Computed values

PBEsol+DMFT run on OPtTi2Zr in I4/mcm, no. 140 finished: electronic heat capacity coefficient = 11.670 mJ/(mol K²)
PBEsol+DMFT run on NiAgCu3 in R3m finished: electronic heat capacity coefficient = 9.710 mJ/(mol K²)
PBEsol+DMFT run on MgRh2Al in P4/mmm finished: electronic heat capacity coefficient = 3.008 mJ/(mol K²)
PBEsol+DMFT run on CoPd3Ti8 in P4/mmm, no. 123 finished: electronic heat capacity coefficient = 27.95 mJ/(mol K²)
PBEsol+DMFT run on MoSnS2Se2 in P-6m2 finished: electronic heat capacity coefficient = 4.686 mJ/(mol K²)
PBEsol+DMFT run on Sc2RuNi in Fm-3m, (110) surface, 4.4 Å film finished: electronic heat capacity coefficient = 4.600 mJ/(mol K²)
PBEsol+DMFT run on BMn2 in I4/mcm, no. 140, under 8 GPa finished: electronic heat capacity coefficient = 6.960 mJ/(mol K²); vs experiment: BMn2 (phase not stated) at ambient pressure: Sommerfeld coefficient 13.761 mJ/(mol K²)
PBEsol+DMFT run on Fe2InSi in P4/mmm, no. 123 finished: electronic heat capacity coefficient = 27.704 mJ/(mol K²)
PBEsol+DMFT run on Mo2Ni3Pt3 in R-3m, no. 166, m/n superlattice, m = 2, n = 2 finished: electronic heat capacity coefficient = 39.096 mJ/(mol K²)
PBEsol+DMFT run on V2CAsP in P2/m finished: electronic heat capacity coefficient = 5.360 mJ/(mol K²)
PBEsol+DMFT run on B2Fe2Gd in I4/mmm, no. 139 finished: electronic heat capacity coefficient = 24.175 mJ/(mol K²)
PBEsol+DMFT run on VCrW6 in Pmmn, 2 + 2 superlattice finished: electronic heat capacity coefficient = 10.352 mJ/(mol K²)
PBEsol+DMFT run on MoNZr in P4/nmm, no. 129 finished: electronic heat capacity coefficient = 3.087 mJ/(mol K²)
PBEsol+DMFT run on InPd4Y5 in P4/mmm, no. 123 finished: electronic heat capacity coefficient = 13.83 mJ/(mol K²)
PBEsol+DMFT run on Al5Co2Ir2Ni in P1, no. 1, Cm ordering finished: electronic heat capacity coefficient = 25.39 mJ/(mol K²)
PBEsol+DMFT run on B6Co2HfTi in C2/m, no. 12, m/n superlattice, m = 2, n = 2 finished: electronic heat capacity coefficient = 4.79 mJ/(mol K²)
PBEsol+DMFT run on NiPd2 in C2/m, no. 12, under 16 GPa finished: electronic heat capacity coefficient = 35.40 mJ/(mol K²)
PBEsol+DMFT run on Al4Cr3Mn4Mo4W in P-43m, no. 215 finished: electronic heat capacity coefficient = 111.98 mJ/(mol K²)
PBEsol+DMFT run on pyrite-type FeTe2 finished: electronic heat capacity coefficient = 1.497 mJ/(mol K²)
PBEsol+DMFT run on C2TaTi in P4/mmm, no. 123 finished: electronic heat capacity coefficient = 2.896 mJ/(mol K²)
PBEsol+DMFT run on Pt2S8VZr in P3m1, no. 156, under 1.5 GPa finished: electronic heat capacity coefficient = 44.59 mJ/(mol K²)
PBEsol+DMFT run on Al4Co5Ti3 in Pmm2, no. 25, (010) in-plane biaxial strain of +4.5% (remark: doubtful: differences from other cells or methods may come from unequal k-meshes, smearings or other settings) finished: electronic heat capacity coefficient = 26.36 mJ/(mol K²)
PBEsol+DMFT run on Ca2Co2N3 in C2/m, no. 12 finished: electronic heat capacity coefficient = 21.091 mJ/(mol K²)
PBEsol+DMFT run on AgCoY2 in P4/mmm, no. 123 finished: electronic heat capacity coefficient = 17.076 mJ/(mol K²)